Simulation summary

[r2SCAN meta-GGA] LiSbS₂ (Pna2₁, #33): formation energy = -0.8 eV/atom
[r2SCAN meta-GGA] BaCuAs (P-6m2): formation energy = -0.9 eV/atom
[r2SCAN meta-GGA] NaHg₄As₃ (R3̄m, #166): formation energy = 0.0 eV/atom
[r2SCAN meta-GGA] TiAu₂Zn (Fm3̄m, #225): formation energy = -0.4 eV/atom
[rSCAN] Ag₃Rh (Pm3̄m, #221) (remark: doubtful: it includes the strain energy of another functional's geometry): formation energy = 0.2 eV/atom
[DFT (PBE)] Ag₂In₃ (P3̄m1, #164) (remark: doubtful: it includes the strain energy of another functional's geometry): formation energy = 0.0 eV/atom
[r2SCAN meta-GGA] LaRu2Ge2 (I4/mmm): formation energy = -0.7 eV/atom
[r2SCAN meta-GGA] Sc₄Ru₇Ge₆ (Im3̄m, #229): formation energy = -0.7 eV/atom